Computed values

When Hg2PdNpO6 (C2/m) is calculated with r2SCAN+U, the average QTAIM atomic volume of Hg is 18.4 Å3, the average QTAIM atomic volume of Pd is 15.6 Å3, the average QTAIM atomic volume of Np is 14.0 Å3 and the average QTAIM atomic volume of O is 12.1 Å3.
We ran r²SCAN on Zn$_{2}$Ag$_{8}$Sc (C2/m) and found that its average QTAIM atomic volume of Sc is 11.2 Å3, its average QTAIM atomic volume of Ag is 18.5 Å3 and its average QTAIM atomic volume of Zn is 13.6 Å3.